* BaMo$_2$O$_{16}$P$_4$ (010) [P2$_1$/c], top layer half a plane of O, then half a plane of O, MoP, O, O, O, O, P, O, O, Ba, O, O, P, O, O, O, O, MoP, 2 O, 2 O and MoP: r2SCAN+U local magnetic moment of the topmost Mo atoms 0.40 Bohr magnetons
* monoclinic gallium(III) oxide, (C$_{O}$ + Cl$_{O}$) complex: r2SCAN E(1-/1+) - E$_{VBM}$ 2.32 eV
* GaZn$_2$Eu$_2$Ca [I4mm]: PET-OMat-S (machine-learned potential) bulk elastic modulus 33 GPa
* Bi$_4$ZrSc$_3$ [Cmmm]: r2SCAN+rVV10 mean Bader basin volume V$_{Bader}$ of Sc 12.7 Å³, mean Bader basin volume V$_{Bader}$ of Zr 17.1 Å³, mean Bader basin volume V$_{Bader}$ of Bi 39.4 Å³
* Ga$_6$Ca$_5$ [Cmmm]: r2SCAN reflection dip wavelength λ$_{dip}$ 440 nm, dip reflectance 42 %
* BeO(11-20)/SrMg$_2$Bi$_2$(10-11) heterojunction: r2SCAN+rVV10 with HSE06 band edges valence band offset ΔE$_v$ (positive if lower in SrMg$_2$Bi$_2$) -5.84 eV, conduction band offset ΔE$_c$ (positive if lower in SrMg$_2$Bi$_2$) 3.19 eV
* CrCsGe$_2$Br$_8$ [P-3]: r2SCAN + SOC spin contribution to the magnetization 0.09 T
* Ti$_3$ScSr$_4$O$_{12}$ [Im-3m]: r2SCAN C$_{abs}$/V of a small sphere in water (400–700 nm) 0.18 μm²/μm³, C$_{abs}$/V of a small sphere in water (700–1350 nm) 0.82 μm²/μm³
* Ge0.625Cd0.375Se [Pnma], random alloy: r2SCAN+rVV10 (remark: The cell didn't keep the structure that is given, since its atoms moved up to 3.0 Å from their sites and it was strained by 4%, so its values are those of a distorted form) ΔH$_f$ -0.30 eV/atom
* VMoSSe3 [P3m1]: r2SCAN+D3(BJ) V/N 19.7 Å^3/atom
* Ti2VO6 [P42/mnm], (110) surface, ending in 3 O over Ti4V2O6: r2SCAN+U out-of-plane displacement of outer oxygen atoms (positive away from the slab centre) -0.03 Å
* Sr5Si3H [I4/mcm]: r2SCAN density of electronic states at ε$_F$ 0.46 per eV per atom
* Ag$_2$SrF$_4$ [Cmmm]: r2SCAN energy above hull (E$_{hull}$) 80 meV per atom, cohesive energy of the solid 3.98 eV/atom, D$_{calc}$ 5.99 g/cc
* Ga$_2$Pt$_4$NiFe [P4/mmm]: r2SCAN abs(m$_{spin}$) on Fe (SOC) 3.28 Bohr magnetons, abs(m$_{spin}$) on Ni (SOC) 0.73 Bohr magnetons, total spin moment (SOC included) 2.73 μB per formula unit
* ordered Zr$_{0.375}$Ti$_{0.625}$Si [Pm]: mBEEF (remark: doubtful: it includes the strain energy of another functional's geometry) ΔH$_f$ -0.76 eV/atom
* FeBa$_3$O$_5$ [Pnma]: r2SCAN closest Fe–O contact distance 1.76 Å, closest Ba–O contact distance 2.57 Å
* Sn$_3$Pd [Cmce], (001) plane strained biaxially by -0.5%: SevenNet-0 (machine-learned potential) E$_{strained}$ − E$_{unstrained}$ 0.170 meV per atom, average in-plane stress (σ$_{xx}$ + σ$_{yy}$)/2 (tensile > 0) -0.233 GPa
* ScAgTe$_2$ [P2/m]: r2SCAN+rVV10 energy above hull (E$_{hull}$) 43 meV per atom, cohesive energy of the solid 3.99 eV/atom, D$_{calc}$ 5.93 g/cc, spin-orbit-corrected formation energy per atom -0.879 eV/atom
* SnInBa [Imm2]: r2SCAN L* (CIELAB colour) 76, a* (CIELAB colour) 1, CIELAB b* -2, C*$_{ab}$ 2
* Ni2In-type rubidium sulphide: r2SCAN+rVV10 m$_e$* in the ab plane 0.30 m_0, electron effective mass along c 0.33 m_0
* lead(IV) oxide (PbO$_2$) [Pnma]: r2SCAN calculated electronic band gap 0.00 eV; vs measured: PbO2 (β, P42/mnm): optical gap = 1.7 eV
* Pt$_8$Rh$_3$Ni$_2$ [P-1]: r2SCAN V/N 14.4 Å^3/atom
* ordered Mg$_{0.5}$Cd$_{0.5}$O (10-14) [R-3m], top layer O, then MgCd, from the bulk band edges: r2SCAN surface electron affinity (EA) 3.10 eV
* Sc6Pd7Al16 [Fm-3m]: r2SCAN per-atom electron population of the occupied Sc(3d) states 1.9, Sc 3d-band center vs. E$_F$ (occupied states) -1.40 eV, per-atom electron population of the occupied Pd(4d) states 9.3, Pd 4d-band center vs. E$_F$ (occupied states) -4.39 eV, per-atom electron population of the occupied Al(3p) states 2.3, Al 3p-band center vs. E$_F$ (occupied states) -3.71 eV